DFT results

Compound & Symmetry & Functional & Electron density of states mass [m_e] & Effective density of conduction states at 300 K [per cm³] & Distance to the next conduction band [eV] & Hole mass [m_e] & Hole density of states mass [m_e] & Effective density of valence states at 300 K [per cm³] \\
\hline
monoclinic Tl$_2$(C$_2$H$_2$O$_4$)(C$_2$O$_4$) & P2$_1$/c & r2SCAN+rVV10 & 2.4 & 9.4e+19 & 0.06 & 4.6 & 6.3 & 3.9e+20 \\
monoclinic LiN$_3$O$_4$·2H$_2$O & C2/c & r2SCAN+rVV10 & 23 & 2.8e+21 & 0.00 & 14 & 16 & 1.6e+21 \\
orthorhombic Sr$_4$GaTaO$_8$ (strontium gallium tantalum oxide) & Cmmm & r2SCAN & 1.5 & 4.4e+19 & 0.32 & 1.9 & 3.0 & 1.3e+20 \\
cubic Zn$_3$NF$_3$ & Pm$\bar{3}$m & r2SCAN & 0.29 & 3.9e+18 & 2.55 & 0.82 & 1.8 & 5.8e+19 \\
monoclinic AgHgPS$_3$ & Cc & r2SCAN & 0.58 & 1.1e+19 & 1.07 & 1.6 & 2.8 & 1.2e+20 \\
C4H8Cl2GeO2 & C2/c & r2SCAN+rVV10 & 2.9 & 1.3e+20 & 0.08 & 2.2 & 3.7 & 1.8e+20 \\
tetragonal BaBiSe$_2$F & P4/nmm & r2SCAN+rVV10 & 1.1 & 2.8e+19 & 0.00 & 0.59 & 2.2 & 7.9e+19 \\
monoclinic CsKZrS$_3$ (cesium potassium zirconium sulfide) & C2/c & r2SCAN+rVV10 & 3.4 & 1.6e+20 & 0.29 & 1.7 & 3.3 & 1.5e+20 \\